{"compound": "WFeSi", "space_group": "F-43m", "system": "temperature: 300", "method": "Boltzmann equation in r²SCAN+rVV10", "average κ_lat (r2SCAN+vdW, 300 K) [W/mK]": 41.0, "300 K lattice thermal conductivity (LTC) in the lowest-κ direction from r2SCAN Boltzmann transport calculations [W/mK]": 40.68, "lattice thermal conductivity anisotropy ratio κ_max/κ_min at 300 K (BTE, r2SCAN)": 1.00, "mean relative phonon linewidth at 300 K (BTE, r2SCAN) [%]": 0.30, "coherence fraction κC/(κP + κC) at 300 K from r2SCAN BTE calculations [%]": 0.17}
{"compound": "InZn3PS3", "space_group": "R3m, #160", "system": "temperature: 300", "method": "Boltzmann equation in r²SCAN+rVV10", "average κ_lat (r2SCAN+vdW, 300 K) [W/mK]": 18.1, "300 K lattice thermal conductivity (LTC) in the lowest-κ direction from r2SCAN Boltzmann transport calculations [W/mK]": 17.74, "lattice thermal conductivity anisotropy ratio κ_max/κ_min at 300 K (BTE, r2SCAN)": 1.06, "mean relative phonon linewidth at 300 K (BTE, r2SCAN) [%]": 1.60, "coherence fraction κC/(κP + κC) at 300 K from r2SCAN BTE calculations [%]": 1.00}